Calculated properties

tetragonal B2BaIr2 (space group I4/mmm, no. 139) | PBEsol + SOC | Drude plasma frequency: 3.2 eV | ⟨v_F²⟩^(1/2): 0.54 ×10⁶ m/s | ħω_ln: 23 meV | λ-weighted rms phonon frequency √⟨ω²⟩: 37 meV | λ⟨ω²⟩: 360 meV² | phonon energy at 50% of the integrated e-ph coupling strength λ: 22 meV